crystal, space group, measured, functional, result
Ti5CrRh4, P4/mmm, -, r2SCAN, hull distance 35 meV/atom; cohesive energy 5.52 eV per atom; D(E_F) 0.86 per eV per atom; band-structure Sommerfeld coefficient γ_band 20.2 mJ/(mol K²); density 8.02 g/cm³
Zr2MoPd, P4/mmm, -, r2SCAN, hull distance 0.0 meV/atom; cohesive energy 5.69 eV per atom; D(E_F) 0.61 per eV per atom; band-structure Sommerfeld coefficient γ_band 5.72 mJ/(mol K²); density 8.62 g/cm³
κ-Hf9Mo4P, -, -, r2SCAN, hull distance 0.0 meV/atom; cohesive energy 6.26 eV per atom; D(E_F) 0.57 per eV per atom; band-structure Sommerfeld coefficient γ_band 18.9 mJ/(mol K²); density 12.13 g/cm³; ΔH_f (incl. SOC) -0.328 eV per atom
Tb10B2Br15, P-1, -, r²SCAN+rVV10, hull distance 0.0 meV/atom; D(E_F) 0.30 per eV per atom; band-structure Sommerfeld coefficient γ_band 18.9 mJ/(mol K²); density 6.18 g/cm³
Ni12IrPt3, P4/mmm, -, r2SCAN, hull distance 10 meV/atom; cohesive energy 5.06 eV per atom; D(E_F) 1.26 per eV per atom; band-structure Sommerfeld coefficient γ_band 47.4 mJ/(mol K²); density 12.99 g/cm³; ΔH_f (incl. SOC) -0.060 eV per atom
Co4NiIn5, P4/mmm, -, r2SCAN, hull distance 183 meV/atom; cohesive energy 3.44 eV per atom; D(E_F) 0.50 per eV per atom; band-structure Sommerfeld coefficient γ_band 11.8 mJ/(mol K²); density 9.51 g/cm³
La2Co3, Cmce, -, r2SCAN, hull distance 21 meV/atom; cohesive energy 4.43 eV per atom; D(E_F) 0.69 per eV per atom; band-structure Sommerfeld coefficient γ_band 8.10 mJ/(mol K²); density 7.56 g/cm³
Cu3Au-type Mg3In, -, -, r2SCAN, hull distance 0.0 meV/atom; cohesive energy 1.99 eV per atom; D(E_F) 0.37 per eV per atom; band-structure Sommerfeld coefficient γ_band 3.52 mJ/(mol K²); density 3.51 g/cm³
Sr2CaAg3Bi4, P-4m2, -, r²SCAN+rVV10, hull distance 84 meV/atom; cohesive energy 3.12 eV per atom; D(E_F) 0.14 per eV per atom; band-structure Sommerfeld coefficient γ_band 3.2 mJ/(mol K²); density 7.71 g/cm³; ΔH_f (incl. SOC) -0.518 eV per atom
SrScAg2, P4/mmm, -, r2SCAN, hull distance 70 meV/atom; cohesive energy 3.10 eV per atom; D(E_F) 0.90 per eV per atom; band-structure Sommerfeld coefficient γ_band 8.48 mJ/(mol K²); density 5.97 g/cm³
YPd5P, P4/mmm, -, r2SCAN, hull distance 11 meV/atom; cohesive energy 4.78 eV per atom; D(E_F) 0.32 per eV per atom; band-structure Sommerfeld coefficient γ_band 5.32 mJ/(mol K²); density 9.53 g/cm³
PdV3S6, P-1, -, r2SCAN, hull distance 67 meV/atom; cohesive energy 4.55 eV per atom; D(E_F) 0.34 per eV per atom; band-structure Sommerfeld coefficient γ_band 7.9 mJ/(mol K²); density 4.33 g/cm³
L12 PuAl3, -, "density = 6.862 g/cm³ (cubic, form stable above 1483 K, X-ray density); PuAl3 (phase not stated): formation enthalpy = -180.8 kJ/mol", r2SCAN, hull distance 19 meV/atom; cohesive energy 3.87 eV per atom; D(E_F) 0.80 per eV per atom; band-structure Sommerfeld coefficient γ_band 7.56 mJ/(mol K²); density 7.00 g/cm³; ΔH_f (incl. SOC) -0.381 eV per atom
Ti2CrGe2, P4/mbm, -, r2SCAN, hull distance 58 meV/atom; cohesive energy 4.60 eV per atom; D(E_F) 0.67 per eV per atom; band-structure Sommerfeld coefficient γ_band 7.90 mJ/(mol K²); density 6.26 g/cm³
AgZn6Al, P4/mmm, -, r2SCAN, hull distance 45 meV/atom; cohesive energy 1.89 eV per atom; D(E_F) 0.30 per eV per atom; band-structure Sommerfeld coefficient γ_band 5.60 mJ/(mol K²); density 7.38 g/cm³
NiRuPt2, Pmmm, -, r2SCAN, hull distance 83 meV/atom; cohesive energy 5.59 eV per atom; D(E_F) 1.09 per eV per atom; band-structure Sommerfeld coefficient γ_band 10.28 mJ/(mol K²); density 16.47 g/cm³; ΔH_f (incl. SOC) -0.011 eV per atom
SrIn2Ge2, P-3m1, -, r2SCAN, hull distance 0.0 meV/atom; cohesive energy 3.28 eV per atom; D(E_F) 0.07 per eV per atom; band-structure Sommerfeld coefficient γ_band 0.85 mJ/(mol K²); density 5.74 g/cm³
Sr2Pd3BiSb4, P-4m2, -, r²SCAN+rVV10, hull distance 112 meV/atom; cohesive energy 3.73 eV per atom; D(E_F) 0.40 per eV per atom; band-structure Sommerfeld coefficient γ_band 9.4 mJ/(mol K²); density 7.73 g/cm³; ΔH_f (incl. SOC) -0.615 eV per atom
CaYMg14, P4/mmm, -, r2SCAN, hull distance 27 meV/atom; cohesive energy 1.91 eV per atom; D(E_F) 0.37 per eV per atom; band-structure Sommerfeld coefficient γ_band 13.9 mJ/(mol K²); density 2.02 g/cm³
CdSnSbAs, Cc, -, r²SCAN+rVV10, hull distance 10 meV/atom; cohesive energy 2.77 eV per atom; D(E_F) 0.003 per eV per atom; band-structure Sommerfeld coefficient γ_band 0.024 mJ/(mol K²); density 5.72 g/cm³; ΔH_f (incl. SOC) -0.107 eV per atom
Pt3Ga2As, Cmcm, -, r2SCAN, hull distance 71 meV/atom; cohesive energy 4.84 eV per atom; D(E_F) 0.39 per eV per atom; band-structure Sommerfeld coefficient γ_band 5.52 mJ/(mol K²); density 12.92 g/cm³; ΔH_f (incl. SOC) -0.544 eV per atom
Cu8Ga, I4/mmm, -, r2SCAN, hull distance 5 meV/atom; cohesive energy 3.82 eV per atom; D(E_F) 0.30 per eV per atom; band-structure Sommerfeld coefficient γ_band 6.48 mJ/(mol K²); density 9.08 g/cm³
Ca2Pd6InB, C2/m, -, r2SCAN, hull distance 95 meV/atom; cohesive energy 4.34 eV per atom; D(E_F) 0.34 per eV per atom; band-structure Sommerfeld coefficient γ_band 8.0 mJ/(mol K²); density 7.44 g/cm³
CaNi5, Imma, CaNi5 (P6/mmm): density = 6.5 g/cm³, r2SCAN, hull distance 1 meV/atom; cohesive energy 4.30 eV per atom; D(E_F) 0.87 per eV per atom; band-structure Sommerfeld coefficient γ_band 12.36 mJ/(mol K²); density 6.90 g/cm³
Sc2IrAg, Fm-3m, -, r2SCAN, hull distance 14 meV/atom; cohesive energy 5.22 eV per atom; D(E_F) 0.52 per eV per atom; band-structure Sommerfeld coefficient γ_band 4.88 mJ/(mol K²); density 9.02 g/cm³; ΔH_f (incl. SOC) -0.702 eV per atom
Cs2Gd2Bi2S, I4/mmm, -, r²SCAN+rVV10, hull distance 4 meV/atom; cohesive energy 3.85 eV per atom; D(E_F) 0.24 per eV per atom; band-structure Sommerfeld coefficient γ_band 3.92 mJ/(mol K²); density 6.20 g/cm³; ΔH_f (incl. SOC) -1.226 eV per atom
Pt4Cu3Al2, P-3m1, -, r2SCAN, hull distance 54 meV/atom; cohesive energy 5.24 eV per atom; D(E_F) 0.20 per eV per atom; band-structure Sommerfeld coefficient γ_band 4.32 mJ/(mol K²); density 13.96 g/cm³; ΔH_f (incl. SOC) -0.594 eV per atom
MnSbO, P4/nmm, -, r²SCAN+rVV10, hull distance 142 meV/atom; cohesive energy 4.18 eV per atom; D(E_F) 0.26 per eV per atom; band-structure Sommerfeld coefficient γ_band 1.83 mJ/(mol K²); density 5.50 g/cm³; ΔH_f (incl. SOC) -1.149 eV per atom
Mg2AuGa2, C2/m, -, r2SCAN, hull distance 26 meV/atom; cohesive energy 2.82 eV per atom; D(E_F) 0.29 per eV per atom; band-structure Sommerfeld coefficient γ_band 3.45 mJ/(mol K²); density 6.73 g/cm³; ΔH_f (incl. SOC) -0.330 eV per atom
Zr3AgZn2, P4/mmm, -, r2SCAN, hull distance 56 meV/atom; cohesive energy 4.01 eV per atom; D(E_F) 0.54 per eV per atom; band-structure Sommerfeld coefficient γ_band 7.68 mJ/(mol K²); density 7.49 g/cm³
Mg2ZrRh3, P-3m1, -, r2SCAN, hull distance 0.0 meV/atom; cohesive energy 5.00 eV per atom; D(E_F) 0.25 per eV per atom; band-structure Sommerfeld coefficient γ_band 3.60 mJ/(mol K²); density 7.93 g/cm³
ZrV2Ni4As4, Pm, -, r2SCAN, hull distance 20 meV/atom; cohesive energy 4.70 eV per atom; D(E_F) 0.37 per eV per atom; band-structure Sommerfeld coefficient γ_band 9.6 mJ/(mol K²); density 7.46 g/cm³